DFT results

HSE06+D3(BJ) run on BiSI (C2/m) finished: volume of the conventional unit cell = 348.5 Å³, number of formula units Z = 4
r2SCAN meta-GGA run on YZn4Ge2 (R-3m) finished: unit cell volume (hexagonal axes) = 418.1 Å³, number of atoms in the cell = 21, volume per atom = 19.91 Å³
PET-OMat-S (machine-learned potential) run on ZrMo3N4 (Cmmm) finished: cell volume (16 atoms) = 168.9 Å³, volume per atom = 10.56 Å³
r2SCAN meta-GGA run on Ca2LuGeN (P4/mmm) finished: unit-cell volume = 103.0 Å³, number of atoms in the cell = 5, volume per atom = 20.60 Å³
MACE-MPA-0+D3(BJ) (machine-learned potential) run on InGa3Sb4 (Pm) finished: unit cell volume = 240.7 Å³, number of formula units Z = 1
PET-MAD-S 1.6+D3(BJ) (machine-learned potential) run on InGaSe2 (R3m) finished: conventional cell volume (hexagonal axes) = 320.9 Å³, number of formula units Z = 3, volume per atom = 26.74 Å³
PET-MAD-S 1.6 (machine-learned potential) run on RuPtAgAl3 (Amm2) finished: volume of the unit cell (Z = 2) = 178.2 Å³
r2SCAN meta-GGA run on CaMgSe2 (R3m) finished: cell volume (hexagonal axes, 12 atoms) = 280.7 Å³
r2SCAN meta-GGA run on Zn2SiO4 (Fddd) finished: cell volume = 593.6 Å³, number of formula units Z = 8
HSE06+D3 run on GeAs4S7 (P-3m1) finished: volume of the conventional unit cell (12 atoms) = 230.2 Å³
r²SCAN+rVV10 run on Tl2AcInTe4 (I-42m) finished: unit cell volume = 533.6 Å³, number of atoms in the cell = 16
PBE+D3(BJ) run on Zr2SnPtS8 (C2/m) finished: cell volume V (Z = 2) = 506.6 Å³